First-principles data

Calculations on Sr3MoO6 in P21/c (temperature: 300) with r2SCAN yield a phonon thermal conductivity along the c axis at room temperature from r2SCAN Boltzmann transport calculations of 1.33 W m-1 K-1.